KF (No. 225) by SCAN -> calculated least direct gap 6.92 eV [measured: band gap = 10.7 eV (rocksalt)]
ScNi<sub>4</sub>Au (No. 216) by HSE06 hybrid DFT -> lowest optical phonon at the zone centre (negative if imaginary) 118.6 cm⁻¹
AlGa<sub>3</sub>N<sub>2</sub>AsSb (No. 25) by HSE06 hybrid DFT -> formation energy -0.09 eV per atom
Sc<sub>3</sub>GeN<sub>2</sub> (No. 194) by r2SCAN with the coupling to phonons -> Sommerfeld coefficient γ in r2SCAN, with any correction for spin-orbit coupling 3.62 mJ/(mol K²)